Within r²SCAN shifted to the HSE06 gap, AgAlSnSe4 (space group Imma, orthorhombic) is found to have a calculated optical absorption onset relative to Eg of 0.16 eV, an optical absorption edge at 10 μm⁻¹ (direct transitions only) of 1.89 eV, an α_direct at λ = 589 nm of 11 per μm and a photovoltaic efficiency limit of a 0.5 μm film from direct optical transitions of 17.8 %.